crystal  symmetry  case  method  remark  density of states within about 0.4 eV of the Fermi level [states/eV per atom]
Si5CGe4  P1  As substituting for Ge (site 4 of 4), 1 in 12  GFN1-xTB (tight binding)  doubtful: this method may have relaxed the cell to another structure than the given one  0.130
Al₂GaN₂As  P1  -  HSE06  -  0.037